Cu2HgSiTe3S (Cm)
functional: r2SCAN+rVV10 and r2SCAN
orientationally averaged clamped-ion permittivity: 12.22